rhombohedral Li₆As₂O₆SeS (space group R3, rhombohedral) by r2SCAN → lowest zone-center optical phonon frequency (negative if imaginary) 77.06 cm⁻¹
orthorhombic La₂YBi₃ (space group Immm, orthorhombic) by r2SCAN+rVV10 → volume-normalised absorption cross-section of a small spherical particle in water over 400–700 nm 11 μm²/μm³, volume-normalised absorption cross-section of a small spherical particle in water over 700–1350 nm 4.5 μm²/μm³